At the r2SCAN level, a configurationally random alloy of LuxBi1−xVO4 (x = 0.35) in I41/a shows a mixing energy of 5.2 meV/atom, an interaction parameter of 0.138 eV per shared site, a density of 7.07 g/cm³ and a volume above Vegard's law of 0.0 %. According to LDA, a neutral Mg vacancy in Mg2Zr2Ti in I4/mmm (65-atom cell, from the pure elements) (remark: doubtful: it includes the strain energy of another functional's geometry) has a formation energy of 1.42 eV. At the r2SCAN+rVV10 level, KrF2(112) grown on CaO2(001) shows a work of separation of 0.324 J/m², a shortest distance across of 2.06 Å and an interface dipole of 2.02 eV. According to r2SCAN, Ga4Rh2Sr3 in C2/m has a permittivity at 633 nm (ε1) of -4.3 and a permittivity at 633 nm (ε2) of 17. According to r2SCAN, Al3Ga2InN6 in Cm (+1.5% biaxial strain in the (001) plane) (remark: without LO-TO splitting) has a highest zone-center phonon frequency of 733 cm-1. At the r2SCAN + spin-orbit coupling level, Ba2Ca2OSb2 in I4/mmm (remark: The undoped crystal's own electrons and holes change the coefficient by 10 μV/K or more up to 10¹⁸ per cm³ at 600 K and up to 10¹⁹ at 900 K, and the second set's often at heavier doping and lower temperature too. Those values hang on the gap, and on giving electrons and holes the same relaxation time. r2SCAN usually makes a gap too narrow. HSE06 gives these bands a gap of 0.72 eV) shows a undoped Seebeck coefficient (300 K) of -51 μV/K, a undoped Seebeck coefficient (600 K) of -41 μV/K and a undoped Seebeck coefficient (900 K) of -45 μV/K. According to MACE-MPA-0 (machine-learned potential), Mo6NbTi in P4/mmm has a formation energy of -0.11 eV/atom. According to PBEsol, Br2Cl4Fr2LiSc in I4/mmm (remark: doubtful) has a mean electron effective mass of 2.41 m_e. According to HSE06, Y on Al's site in alpha-Al2O3 in R-3c (remark: at or just beyond a band edge in HSE06) has a transition level above valence band (0/-1) of 8.36 eV and a transition level below conduction band (0/-1) of -0.26 eV. At the r2SCAN+rVV10 level, Ga2SSeTe in Cc shows a formation energy of -0.60 eV/atom. At the r2SCAN+rVV10 level, Au17Sr2 in R-3m shows a density of 15.73 g/cm³, an energy above competing phases of 3 meV/atom, a cohesive energy of 3.90 eV/atom and a states at Fermi level of 0.21 per eV per atom. At the r2SCAN level, CuRbS4Sm2 in Cmcm (at 600 K) shows a median free path (heat carriers) of 17 nm, a median speed (heat carriers) of 2.2 km/s and a median lifetime (heat carriers) of 7.0 ps. At the GAM level, BaO2 in Cmcm (remark: doubtful: it relaxed to a cell whose proportions differ from the given one's by over 8%) shows a lowest optical phonon at the zone centre (negative if imaginary) of 92.95 cm⁻¹, a mean electronic relative permittivity of 3.007 and a long-wavelength refractive index (mean over directions) of 1.734. Experiment gives BaO2 (I4/mmm) a refractive index of 1.85 (at 589 nm, greatest principal value). According to r2SCAN+rVV10, C12H20N10O6Zn in P-1 has a gap slope with pressure of -73.7 meV/GPa, a computed gap slope with log volume of 1.13 eV and a hydrostatic bulk modulus of 15.3 GPa. At the PET-OMat-S (machine-learned potential) level, BiCuMg in C2/m shows a lowest optical phonon at the zone centre (negative if imaginary) of 39.55 cm⁻¹. At the r2SCAN+rVV10 level, Cl7KMg2Rb2 in I4/mmm shows an energy above hull of 10 meV/atom, a cohesive energy of 3.58 eV/atom and a density of 2.66 g/cm³.